cubic KBaHgAs (F-43m) by r²SCAN+rVV10 → conduction-band effective mass 0.21 m_0
tetragonal Ca$_{2}$ZnSbN (P4/mmm) by r²SCAN + SOC (remark: The undoped crystal's own electrons and holes change the coefficient by 10 μV/K or more up to 10²¹ per cm³ at 300 K, up to 10²¹ at 600 K and up to 10²¹ at 900 K, and the second set's often at heavier doping and lower temperature too. Those values hang on the overlap, and on giving electrons and holes the same relaxation time. r2SCAN can close a real gap. HSE06 gives these bands no gap) → undoped conductivity σ along lattice vector a divided by scattering time τ at 300 K 38 ×10¹⁸ per Ω m s, undoped conductivity σ along lattice vector a divided by scattering time τ at 600 K 38 ×10¹⁸ per Ω m s, undoped conductivity σ along lattice vector a divided by scattering time τ at 900 K 39 ×10¹⁸ per Ω m s, σ$_{cc}$/τ at zero doping and T = 300 K 130 ×10¹⁸ per Ω m s, σ$_{cc}$/τ at zero doping and T = 600 K 130 ×10¹⁸ per Ω m s, σ$_{cc}$/τ at zero doping and T = 900 K 140 ×10¹⁸ per Ω m s
orthorhombic NiAl$_{2}$S$_{4}$ (Imma) by r²SCAN → electron effective mass m$_{e}$* along the b direction 1.1 m_0, electron effective mass m$_{e}$* along the a direction 1.3 m_0, c-axis electron effective mass 1.7 m_0
cubic Sc$_{3}$MnCo$_{4}$Ru$_{4}$Al$_{4}$ (P-43m) by r²SCAN → ΔH$_{f}$ -0.50 eV atom⁻¹
Ti3P-type Ta$_{3}$Si, T = 300 K by r²SCAN (remark: metallic, and in good metals electrons carry most of the heat; the lattice part leaves out scattering by electrons, so may be too high) → PBEsol Wiedemann-Franz electronic thermal conductivity κ$_{el}$ at 300 K 5.5 W/mK, a-axis lattice thermal conductivity of a single 100 nm grain 6.1 W/mK, lattice contribution to the thermal conductivity along b within one grain of size 100 nm 6.1 W/mK, grain-interior phonon thermal conductivity parallel to c at 100 nm grain size 7.6 W/mK
monoclinic C$_{13}$H$_{12}$O$_{3}$ (P2$_{1}$) by r²SCAN+rVV10 → distance to the convex hull 227 meV atom⁻¹, cohesive energy E$_{c}$ 5.07 eV atom⁻¹, ρ$_{calc}$ 1.38 g/cm³
ferroelectric LiNbO$_{3}$, iron-for-niobium substitution (FeNb) by r²SCAN with HSE06 band edges (remark: further charges may be stable) → zero-phonon line energy E$_{ZPL}$ for capture of an electron by the defect with charge 0 2.70 eV, relaxation energy for electron capture in charge state 0 1.09 eV, mean phonon energy ħω for electron capture at q = 0 75 meV, Huang–Rhys factor (lower bound) for electron capture in the 0 charge state 14.5, peak photon energy emitted if electron capture by the 0 charge state is radiative 1.61 eV
Y2S3 (Pnma), interstitial S by r²SCAN with HSE06 band edges (remark: further charges may be stable) → (2+/0) thermodynamic transition level above the valence band edge 0.75 eV, (2+/0) thermodynamic transition level below the conduction band edge 0.70 eV
orthorhombic BaCuScS$_{3}$ (Cmcm) by r²SCAN+rVV10 → net magnetization 0.00 Bohr magnetons per atom
rhombohedral Co$_{3}$Ga$_{4}$ (R-3m) by HSE06 → calculated E$_{gap}$ 0.00 eV
Cs3CdI5 (Pnma) by HSE06 → calculated E$_{gap}$ 3.90 eV
amorphous O-Sr-Ti (20 at.% Sr and 20 at.% Ti, balance O), nitrogen-for-oxygen substitution (NO) by HSE06 (remark: this method missed its lab check; a learned potential made the glass) → 1σ site-to-site variation in the vertical trap level above E$_{V}$, charge state change 0 to -1 0.29 eV, 1σ site-to-site variation in the vertical trap level above E$_{V}$, charge state change -1 to 0 0.43 eV
rhombohedral Ra$_{2}$NCl (R-3m) by r²SCAN+rVV10 → shear modulus of elasticity 18.4 GPa, E 48.2 GPa, transverse contraction ratio 0.31, ρ$_{calc}$ 6.95 g/cm³, hydrostatic bulk modulus 41.8 GPa, universal anisotropic index 1.2
tetragonal Ta$_{5}$Mn$_{4}$P$_{4}$ (I4/m) by r²SCAN → average Bader charge of Ta 1.05 e, average Bader charge of Mn 0.27 e, average Bader charge of P -1.58 e
monoclinic Sc$_{2}$Pd$_{3}$Al$_{9}$ (C2/c) by r²SCAN → shear modulus of elasticity 75.1 GPa, E 186 GPa, transverse contraction ratio 0.24, ρ$_{calc}$ 4.77 g/cm³, hydrostatic bulk modulus 118 GPa, universal anisotropic index 0.03
amorphous Al$_{0.7}$Mg$_{0.3}$O$_{1.35}$ by r²SCAN+rVV10 (remark: a learned potential made the glass) → volumetric mass density 3.059 g/cm³, E 141.992 GPa, ⟨CN_cation⟩ 4.564, average nearest-neighbor bond length 1.870 Å, ΔE$_{form}$ -3.154 eV atom⁻¹